Li2TaNbO6 (space group R3), holes
functional: r²SCAN + SOC
absolute Seebeck coefficient S(T = 600 K) at doping level N = 1e+18 cm⁻³: 846 μV/K
absolute Seebeck coefficient S(T = 600 K) at doping level N = 1e+19 cm⁻³: 648 μV/K
absolute Seebeck coefficient S(T = 600 K) at doping level N = 1e+20 cm⁻³: 451 μV/K
absolute Seebeck coefficient S(T = 600 K) at doping level N = 1e+21 cm⁻³: 261 μV/K

Pd6Cu2Al (space group Fmmm)
functional: DFT (r2SCAN)
interband ε_2 averaged over 800–2500 nm: 28

Hf4SnS7Se3 (space group P3m1)
functional: r²SCAN+D3(BJ)
atomic volume: 23 Å³/atom

GaNbO4 (space group P2/c), holes
functional: HSE06 + SOC
absolute Seebeck coefficient S(T = 900 K) at doping level N = 1e+18 cm⁻³: 875 μV/K
absolute Seebeck coefficient S(T = 900 K) at doping level N = 1e+19 cm⁻³: 677 μV/K
absolute Seebeck coefficient S(T = 900 K) at doping level N = 1e+20 cm⁻³: 479 μV/K
absolute Seebeck coefficient S(T = 900 K) at doping level N = 1e+21 cm⁻³: 282 μV/K

Rh2O3(II)-type Fe2O3, at 600 K
functional: r²SCAN+U
a-axis phonon thermal conductivity κ_ph: 4.3 W/mK
lattice thermal conductivity along the b axis: 4.8 W/mK
c-axis phonon thermal conductivity k_ph: 4.4 W/mK

ZrPO4 (space group Cm), at 300 K
functional: DFT (r2SCAN)
50% thermal conductivity accumulation frequency: 66 cm⁻¹
90% thermal conductivity accumulation frequency: 167 cm⁻¹

Sc12Cu5In (space group Immm)
functional: DFT (r2SCAN)
optical absorption per unit volume of a small spherical particle in water between 400 and 700 nm: 23 μm²/μm³
optical absorption per unit volume of a small spherical particle in water between 700 and 1350 nm: 5.0 μm²/μm³

Ta4GaC2P (space group P-6m2)
functional: LAK
ΔH_f: -0.7 eV/atom

MgCdPu2O8 (space group Cmmm)
functional: r²SCAN+U
energy above hull (E_hull): 80 meV per atom
density: 7.95 g/cm3

ordered ZnSe0.5S0.5(01-18) (space group R3m), top layer Zn2SeS, then Zn2SeS, from the bulk band edges
functional: DFT (r2SCAN)
surface ionization energy: 6.0 eV

HfTi5C6 (space group C2/m)
functional: DFT (r2SCAN)
Bader partial charge averaged over Hf sites: 2.02 e
Bader partial charge averaged over Ti sites: 1.79 e
Bader partial charge averaged over C sites: -1.83 e

Si21.9Al18.6O35.1N24.4 glass
functional: r²SCAN+rVV10
remark: a learned potential made the glass
harmonic specific heat at 500 K: 0.983 J g⁻¹ K⁻¹
harmonic specific heat at 600 K: 1.05 J g⁻¹ K⁻¹

Te-S-Sb glass (34 at.% S and 19 at.% Sb, balance Te)
functional: r²SCAN+rVV10
remark: a learned potential made the glass; this method failed its lab check; its conductivities tend to be low
κ_AF at room temperature: 0.151 W/mK
thermal diffusivity κ/(ρc) at room temperature: 0.121 mm²/s

CaMgSi2O6 glass
functional: r²SCAN+rVV10
remark: a learned potential made the glass
density: 2.77 g/cm3

Sr2Pd4Ga3Si (space group P-4m2)
functional: DFT (r2SCAN)
ε_2^inter(3 eV): 4.9
ε_2^inter(5 eV): 5.1

PuFeAl2 (space group Cmcm)
functional: r²SCAN, at 300 K with vibrations
r2SCAN volume at room temperature including vibrational effects: 17.59 Å³/atom

MnSiO3 (space group Pbcn), (010) surface, ending in MnO2 over Mn
functional: r²SCAN+U
γ_surf: 0.9 J/m^2

TaMn3 (space group Fm-3m), double counting: fixed, bands: pbesol, kelvin: 600
functional: PBEsol+DMFT at 600 K with a fixed double counting
magnetic-ion contribution to the states at the poorer edge of the DMFT gap (0 if there is no gap or a wide band sets it): 0.00 %
site-averaged persistent magnetic moment μ_Mn in DMFT: 2.14 μB

Ca2Al2Se5 (space group P-3m1), at 600 K
functional: r²SCAN+rVV10
median v_g (heat carriers, lowest-κ direction): 1.4 km s⁻¹
median heat-carrier lifetime in the least thermally conductive direction: 32 ps

CrHfTiO6 (space group P42nm)
functional: r²SCAN+U
O 2p orbital occupancy per atom: 4.9
mean energy of the filled oxygen 2p states measured from the valence band edge: -2.97 eV

UNi2Al3 (space group P6/mmm)
functional: DFT (r2SCAN)
U 6d orbital occupancy per atom: 3.0
band center ε_6d − E_F of occupied U states: -2.57 eV
U 5f orbital occupancy per atom: 2.8
band center ε_5f − E_F of occupied U states: -0.64 eV
Ni 3d orbital occupancy per atom: 8.9
band center ε_3d − E_F of occupied Ni states: -2.12 eV

Co4Ga3Ge(211) (space group Im-3m)
functional: DFT (r2SCAN)
γ_surf: 1.6 J/m^2

Zr2TaFe8Al (space group R3m)
functional: DFT (r2SCAN)
g(E_F): 0.54 per eV per atom

Sr2ZnCoO2S2 (space group P3m1)
functional: DFT (r2SCAN)
energy above hull (E_hull): 5 meV per atom
cohesive energy: 4.61 eV/atom
density: 4.36 g/cm3